- UEuO3 [Pnma, no. 62]: r2SCAN+U local magnetic moment on Eu 6.65 Bohr magnetons, local magnetic moment on U 1.73 Bohr magnetons